Computed values

C6H6B2O4F2 (P-1, no. 2)
functional: r²SCAN+rVV10
electrons per atom (filled shells, C 2p): 2.7
band centre from the valence band top (filled shells, C 2p): -4.57 eV
electrons per atom (filled shells, H 1s): 0.5
band centre from the valence band top (filled shells, H 1s): -6.66 eV
electrons per atom (filled shells, B 2p): 1.3
band centre from the valence band top (filled shells, B 2p): -5.20 eV

keatite (SiO2) (P43212)
functional: r2SCAN
electrons per atom (filled shells, Si 3p): 0.9
band centre from the valence band top (filled shells, Si 3p): -4.57 eV
electrons per atom (filled shells, O 2p): 5.2
band centre from the valence band top (filled shells, O 2p): -2.68 eV

Sc3Ir4Ga (Pmmm)
functional: r2SCAN
electrons per atom (filled shells, Ga 4p): 2.4
band centre from the Fermi level (filled shells, Ga 4p): -4.40 eV

RuPdZnSn (Pmmm, no. 47)
functional: r2SCAN
electrons per atom (filled shells, Ru 4d): 7.8
band centre from the Fermi level (filled shells, Ru 4d): -2.38 eV
electrons per atom (filled shells, Pd 4d): 9.4
band centre from the Fermi level (filled shells, Pd 4d): -3.85 eV
electrons per atom (filled shells, Zn 3d): 10
band centre from the Fermi level (filled shells, Zn 3d): -7.60 eV

BaAgAuGeSe4 (C2, no. 5)
functional: r²SCAN+rVV10
electrons per atom (filled shells, Ge 4s): 1.3
band centre from the valence band top (filled shells, Ge 4s): -10.72 eV
electrons per atom (filled shells, Ge 4p): 2.3
electrons per atom (filled shells, Se 4p): 4.7
band centre from the valence band top (filled shells, Se 4p): -3.62 eV

RbAgPaTe3 (P21/m, no. 11)
functional: r²SCAN+rVV10
electrons per atom (filled shells, Rb 4p): 6.0
band centre from the valence band top (filled shells, Rb 4p): -11.73 eV
electrons per atom (filled shells, Ag 4d): 9.9
band centre from the valence band top (filled shells, Ag 4d): -4.42 eV
electrons per atom (filled shells, Pa 6d): 2.6
electrons per atom (filled shells, Pa 5f): 1.8

Fe2Ti3P6O24Te (P1)
functional: r²SCAN+U
electrons per atom (filled shells, O 2p): 5.0
band centre from the valence band top (filled shells, O 2p): -5.48 eV
electrons per atom (filled shells, Te 5s): 1.7
band centre from the valence band top (filled shells, Te 5s): -10.75 eV
electrons per atom (filled shells, Te 5p): 1.7
band centre from the valence band top (filled shells, Te 5p): -8.21 eV

Rb3AgMo2O8 (P-3m1, no. 164)
functional: r2SCAN
electrons per atom (filled shells, O 2p): 4.8
band centre from the valence band top (filled shells, O 2p): -2.56 eV

CsYBeSe3 (Cmcm)
functional: r²SCAN+rVV10
electrons per atom (filled shells, Cs 5p): 6.0
band centre from the valence band top (filled shells, Cs 5p): -7.96 eV
electrons per atom (filled shells, Y 4d): 1.8
electrons per atom (filled shells, Se 4p): 4.7
band centre from the valence band top (filled shells, Se 4p): -1.85 eV

RbSH·H2O (Cmc21, no. 36)
functional: r²SCAN+rVV10
electrons per atom (filled shells, Rb 4p): 6.0
band centre from the valence band top (filled shells, Rb 4p): -9.73 eV
electrons per atom (filled shells, O 2p): 5.1
band centre from the valence band top (filled shells, O 2p): -4.20 eV
electrons per atom (filled shells, H 1s): 0.5
band centre from the valence band top (filled shells, H 1s): -6.43 eV

ScRh2Ga (P4/mmm, no. 123)
functional: r2SCAN
electrons per atom (filled shells, Ga 4p): 2.3
band centre from the Fermi level (filled shells, Ga 4p): -3.59 eV

Ba2Mg3 (Fdd2, no. 43)
functional: r2SCAN
electrons per atom (filled shells, Ba 5p): 6.0
band centre from the Fermi level (filled shells, Ba 5p): -14.44 eV